Calculated properties

## SnGeSSe$_3$ (space group P2$_1$/m)
rVV10 results
remark: doubtful: it relaxed to a cell whose proportions differ from the given one's by over 8%
conventional cell volume: 295.0 Å³
number of formula units Z: 2